Simulation summary

| crystal | space group | case | theory | remark | ΔE relative to the Cm ordered structure (50% unlike pairs) [meV per atom] |
|---|---|---|---|---|---|
| Cu2ZnGeTe3Se | Amm2 | Cm ordering, 42% unlike pairs | HSE06 | doubtful: it includes the strain energy of another functional's geometry | 7.890 |